{"formula": "potassium vanadium fluoride K2VF6", "sg": "C2/m", "xc": "r2SCAN+U shifted to the HSE06 gap", "photon energy hν at the 1 per micron onset of direct absorption [eV]": 3.38, "theoretical absorption onset relative to the band gap [eV]": 0.15, "photon energy hν at the 10 per micron onset of direct absorption [eV]": 6.25, "absorption coefficient at 589 nm from direct transitions [per μm]": 0.00, "ideal PCE at 0.5 μm absorber thickness (direct transitions only) [%]": 0.7}
{"formula": "Mg2Mn(CN2)3", "sg": "P-3m1", "case": "temperature: 300", "xc": "r2SCAN meta-GGA", "remark": "without scattering by spins", "r2SCAN Boltzmann-transport lattice thermal conductivity κl along the best-conducting direction at 300 K [W m-1 K-1]": 13.43, "direction-averaged phonon thermal conductivity of the isotopically pure crystal at 300 K from the Boltzmann transport equation with r2SCAN [W m-1 K-1]": 12.38, "r2SCAN phonon thermal conductivity in the a direction at 300 K from Boltzmann transport theory [W m-1 K-1]": 13.43, "κ_lat,b (300 K, BTE, r2SCAN) [W m-1 K-1]": 13.43}
{"formula": "Sc4SiSb", "sg": "P21/m", "xc": "r2SCAN meta-GGA", "Bader partial charge averaged over Sc sites [e]": 1.19, "Bader partial charge averaged over Si sites [e]": -2.40, "Bader partial charge averaged over Sb sites [e]": -2.08}
{"formula": "intermetallic Sr2HfZn", "sg": "P4/mmm", "xc": "r2SCAN meta-GGA", "net magnetic moment μ [μB/atom]": 0.00}